When N replacing S (N<sub>S</sub>) in orthorhombic WMoS<sub>4</sub> (space group No. 35) (crystallographic site 4e at (0, 0.38, 0.83), synthesis conditions most favoring the defect) is calculated with r2SCAN+rVV10 with HSE06 band edges, the formation energy at the VBM for charge state 0 is 1.65 eV and the formation energy at the VBM for charge state -1 is 1.75 eV. We ran r²SCAN on Sb-121 Mossbauer data on tetragonal Hf<sub>2</sub>Ni<sub>2</sub>Sb (space group No. 127) and found that its antimony isomer shift referenced to InSb is 2.76 mm/s, its antimony nuclear quadrupole coupling e²Qq is 3.98 mm/s, its Sb-site V<sub>zz</sub> is -9.09 ×10²¹ V/m² and its η<sub>Q</sub>(Sb) is 0.00.